Q: What does DFT-r2SCAN give for Au3In2 (P-3m1)?
A: The plasma energy ħω_p is 6.88 eV, the root mean square (RMS) electron velocity on the Fermi surface is 12.1 ×10⁵ m/s, the ρ$_{0λ}$ product is 12.8 ×10⁻¹⁶ Ω m², the minimum unscreened plasma frequency is 6.25 eV, the largest principal plasma frequency is 7.17 eV and the ρ$_{0λ}$ along the best axis is 11.8 ×10⁻¹⁶ Ω m².

Q: What does DFT-r2SCAN give for Co$_4$La$_8$Sr (I4/m)?
A: The elastic constant C$_{11}$ is 30.5 GPa, the elastic constant C$_{12}$ is 24.4 GPa, the elastic constant C$_{13}$ is 28.6 GPa, the elastic constant C$_{33}$ is 46.1 GPa, the elastic constant C$_{44}$ is 11.6 GPa and the elastic constant C$_{66}$ is 13.5 GPa.